r2SCAN run on Mg2ZnAsP (P2/m) finished: crystal density = 3.81 g/cm3, energy relative to the most stable decomposition products = 26 meV per atom, cohesive energy of the solid = 2.84 eV per atom
r2SCAN+U run on Ni₈O₉ (nickel oxide) (P3̄1m, No. 162) (remark: the magnetic order is undecided) finished: maximum magnetic moment on an individual atom = 1.65 μB, magnetic polarization J = 0.44 T, unsigned degree of spin polarisation at E_F = 100 %, min(E_non-FM) − E_FM = -8.2 meV per magnetic atom
LDA run on Ni₃P (nickel phosphide) (P6₃22, No. 182) finished: near-Fermi-level density of states (DOS, window half-width ≈ 0.2 eV) = 0.402 states/eV per atom
PBEsol run on Sn₉P₈S (I4/mmm, No. 139) finished: crystal density = 5.88 g/cm3, D(E_F) = 0.40 per eV per atom
HSE06 run on Pb₂ZrTiO₆ (lead zirconium titanium oxide) (I4mm, No. 107) finished: computed bandgap = 3.44 eV
r2SCAN+SOC run on HfZrW₂N₄ (hafnium zirconium tungsten nitride) (I4̄m2, No. 119) finished: near-Fermi-level density of states (DOS, window half-width ≈ 0.2 eV) = 0.507 states/eV per atom
WC run on CrMo intermetallic (Pm3̄m, No. 221) (remark: doubtful: it includes the strain energy of another functional's geometry) finished: mixing energy relative to Cr and Mo in the Im3̄m structure = 60.50 meV per atom
PBEsol+DMFT at 600 K, paramagnetic run on Sr₂CoMnO₅ (strontium cobalt manganese oxide) (Ima2, No. 46), double counting: following, kelvin: 600 finished: PM-phase electronic gap within DMFT = 0.0 eV, maximum persistent local magnetic moment along one axis in the paramagnetic state (DMFT) = 3.9 μB, maximum root-mean-square z component of the instantaneous local moment in DMFT = 4.01 μB